MgAu4Sn (F-43m, No. 216)
functional: MACE-MPA-0 (machine-learned potential)
cell volume: 496.7 Å³
number of atoms in the cell: 24

YRu2B2C (I4/mmm, No. 139)
functional: PBE
cell volume (12 atoms): 149.5 Å³

BaRhBiO6 (P-31m)
functional: PBEsol
cell volume: 286.0 Å³
number of formula units Z: 2

Ba3ZnP2O (P4/mmm, No. 123)
functional: r2SCAN
cell volume: 218.6 Å³
number of atoms in the cell: 7

NaZnSeH (R-3m, No. 166)
functional: r²SCAN+D4
cell volume (hexagonal axes, 24 atoms): 432.3 Å³

Cu2AuBi (F-43m, No. 216)
functional: PBE
cell volume (16 atoms): 295.4 Å³
volume per atom: 18.46 Å³

PrNiAs2 (P21/m, No. 11)
functional: r2SCAN
cell volume (Z = 2): 159.5 Å³

YbZrWO6 (P4mm, No. 99)
functional: PBE
cell volume (9 atoms): 126.2 Å³

KAgO2 (Cmcm, No. 63)
functional: vdW-DF2
remark: doubtful: it relaxed to a cell whose proportions differ from the given one's by over 8%
cell volume (16 atoms): 320.7 Å³

AgSn4 (Ccce)
functional: HSE06
cell volume (Z = 4): 512.1 Å³

NbTaCo6 (P4/mmm, No. 123)
functional: PBEsol
cell volume: 92.82 Å³
number of formula units Z: 1
volume per atom: 11.60 Å³

1T-TiSe2 (P-3m1, No. 164)
functional: LDA
cell volume (Z = 1): 59.20 Å³
volume per atom: 19.73 Å³

Mg3Rh2Sb4 (Cc)
functional: r²SCAN+rVV10
cell volume (36 atoms): 802.8 Å³
volume per atom: 22.30 Å³

RaHf2N3 (P-3m1)
functional: r2SCAN
cell volume: 88.50 Å³
number of atoms in the cell: 6

PdZrF6 (R-3, No. 148)
functional: PBEsol
remark: doubtful: it relaxed to a cell whose proportions differ from the given one's by over 8%
cell volume (hexagonal axes, 24 atoms): 396.8 Å³

MgMnN2 (I-4, No. 82)
functional: r2SCAN
cell volume (Z = 4): 185.1 Å³

C16 Zr2Rh
functional: r2SCAN
cell volume: 238.3 Å³
number of formula units Z: 4

Ba2VSi2O7I (P4bm, No. 100)
functional: r²SCAN+U
cell volume: 418.9 Å³
number of formula units Z: 2

Ru2PAs (Pmc21)
functional: PBE
cell volume (8 atoms): 117.8 Å³

CuAgCdSnS4 (I-4, No. 82)
functional: HSE12
cell volume: 367.9 Å³
number of formula units Z: 2
volume per atom: 23.00 Å³

Rh3CuTi4 (P4/mmm, No. 123)
functional: rev-vdW-DF2
cell volume (8 atoms): 116.7 Å³

Cu4TiSe4 (I-42m)
functional: r²SCAN+rVV10
cell volume: 349.2 Å³
number of atoms in the cell: 18
volume per atom: 19.40 Å³

Ti6GeSb (Pm-3, No. 200)
functional: LDA
cell volume (Z = 1): 126.7 Å³
volume per atom: 15.84 Å³

Rb3ClI2 (Immm)
functional: MACE-MPA-0 (machine-learned potential)
cell volume: 556.2 Å³
number of atoms in the cell: 12

Sc2InN3 (C2/m, No. 12)
functional: PET-OMat-S (machine-learned potential)
cell volume: 288.5 Å³
number of formula units Z: 4

In3Ge (Fm-3m)
functional: MACE-MPA-0 (machine-learned potential)
cell volume: 403.3 Å³
number of formula units Z: 4
volume per atom: 25.20 Å³

Zn6SSe2Te3 (Aem2, No. 39)
functional: Stillinger-Weber (force field)
cell volume (48 atoms): 1208 Å³

GaAlBAs3 (Cm, No. 8)
functional: MS0
cell volume: 235.0 Å³
number of formula units Z: 2

WC-type VN (P-6m2, No. 187)
functional: PBEsol
cell volume: 16.68 Å³
number of formula units Z: 1

LiMnO2 (P-1, No. 2)
functional: CHGNet 0.3.0 (machine-learned potential)
cell volume (Z = 1): 38.73 Å³

C7H7ClN2O (P-1, No. 2)
functional: vdW-DF3-opt2
cell volume: 348.4 Å³
number of formula units Z: 2
volume per atom: 9.678 Å³

PbSe2O6 (P21/c)
functional: MACE-MPA-0 (machine-learned potential)
cell volume: 307.6 Å³
number of formula units Z: 2